Computed values

tetragonal Ti₂Ta₂Co (I4/mmm) / r2SCAN / absorption of a small sphere in water (400 to 700 nm) 13 μm²/μm³ / absorption of a small sphere in water (700 to 1350 nm) 4.6 μm²/μm³
orthorhombic Tm₆Ni₂Sn (Immm) / r2SCAN / absorption of a small sphere in water (400 to 700 nm) 17 μm²/μm³ / absorption of a small sphere in water (700 to 1350 nm) 5.7 μm²/μm³
monoclinic Y₄GeAs₂S (P2/m) / r2SCAN / absorption of a small sphere in water (400 to 700 nm) 14 μm²/μm³ / absorption of a small sphere in water (700 to 1350 nm) 7.2 μm²/μm³
monoclinic Ir₂Zn₃ (C2/m) / r2SCAN / absorption of a small sphere in water (400 to 700 nm) 14 μm²/μm³ / absorption of a small sphere in water (700 to 1350 nm) 4.3 μm²/μm³
La3Cu2Si4 (C2/m) / r2SCAN / absorption of a small sphere in water (400 to 700 nm) 15 μm²/μm³ / absorption of a small sphere in water (700 to 1350 nm) 5.7 μm²/μm³
tetragonal Fe₃Al₄ (I4/mmm) / r2SCAN / absorption of a small sphere in water (400 to 700 nm) 10 μm²/μm³ / absorption of a small sphere in water (700 to 1350 nm) 4.2 μm²/μm³
cubic TiPdPtIn (F4̄3m) / r2SCAN / absorption of a small sphere in water (400 to 700 nm) 14 μm²/μm³ / absorption of a small sphere in water (700 to 1350 nm) 6.7 μm²/μm³
orthorhombic HfPd₆Pt₅ (Immm) / r2SCAN / absorption of a small sphere in water (400 to 700 nm) 14 μm²/μm³ / absorption of a small sphere in water (700 to 1350 nm) 3.1 μm²/μm³
cubic Cu₂AgAu (Fm3̄m) / r2SCAN / absorption of a small sphere in water (400 to 700 nm) 32 μm²/μm³ / absorption of a small sphere in water (700 to 1350 nm) 0.95 μm²/μm³
cubic Ru₂GaAl (Fm3̄m) / r2SCAN / absorption of a small sphere in water (400 to 700 nm) 25 μm²/μm³ / absorption of a small sphere in water (700 to 1350 nm) 3.6 μm²/μm³
tetragonal Cu₄Zn₃ (I4/mmm) / r2SCAN / absorption of a small sphere in water (400 to 700 nm) 28 μm²/μm³ / absorption of a small sphere in water (700 to 1350 nm) 0.62 μm²/μm³
cubic MnFeCoSi (F4̄3m) / r2SCAN / absorption of a small sphere in water (400 to 700 nm) 6.9 μm²/μm³ / absorption of a small sphere in water (700 to 1350 nm) 4.2 μm²/μm³
orthorhombic Mg₂Zr₃PdPt₂Al (Amm2) / r2SCAN / absorption of a small sphere in water (400 to 700 nm) 17 μm²/μm³ / absorption of a small sphere in water (700 to 1350 nm) 4.2 μm²/μm³
tetragonal RhPb₂ (I4/mcm) / r2SCAN / absorption of a small sphere in water (400 to 700 nm) 13 μm²/μm³ / absorption of a small sphere in water (700 to 1350 nm) 3.8 μm²/μm³
cubic YMgPdIn (F4̄3m) / r2SCAN / absorption of a small sphere in water (400 to 700 nm) 22 μm²/μm³ / absorption of a small sphere in water (700 to 1350 nm) 6.2 μm²/μm³
orthorhombic BaMgGa₃ (Cmcm) / r2SCAN / absorption of a small sphere in water (400 to 700 nm) 15 μm²/μm³ / absorption of a small sphere in water (700 to 1350 nm) 6.5 μm²/μm³
Chevrel-phase ErMo₆Se₈ / r2SCAN / absorption of a small sphere in water (400 to 700 nm) 7.0 μm²/μm³ / absorption of a small sphere in water (700 to 1350 nm) 1.4 μm²/μm³
hexagonal Pd₆Sn₂Te (P6̄2m) / r2SCAN / absorption of a small sphere in water (400 to 700 nm) 22 μm²/μm³ / absorption of a small sphere in water (700 to 1350 nm) 5.2 μm²/μm³
monoclinic Zr₂Pd₄Au₃ (C2/m) / r2SCAN / absorption of a small sphere in water (400 to 700 nm) 11 μm²/μm³ / absorption of a small sphere in water (700 to 1350 nm) 5.3 μm²/μm³
tetragonal Ru₂Pt (I4/mmm) / r2SCAN / absorption of a small sphere in water (400 to 700 nm) 6.3 μm²/μm³ / absorption of a small sphere in water (700 to 1350 nm) 1.6 μm²/μm³
orthorhombic BaAu₂Si₂ (Fddd) / r2SCAN / absorption of a small sphere in water (400 to 700 nm) 17 μm²/μm³ / absorption of a small sphere in water (700 to 1350 nm) 6.5 μm²/μm³
tetragonal ZrTiNi₂Cu₂Al₂ (P4̄m2) / r2SCAN / absorption of a small sphere in water (400 to 700 nm) 13 μm²/μm³ / absorption of a small sphere in water (700 to 1350 nm) 6.3 μm²/μm³
monoclinic Sc₃Cu₂Ge₄ (C2/m) / r2SCAN / absorption of a small sphere in water (400 to 700 nm) 12 μm²/μm³ / absorption of a small sphere in water (700 to 1350 nm) 4.9 μm²/μm³
rhombohedral InHfTe₂ (R3m) / r2SCAN+rVV10 / absorption of a small sphere in water (400 to 700 nm) 15 μm²/μm³ / absorption of a small sphere in water (700 to 1350 nm) 6.5 μm²/μm³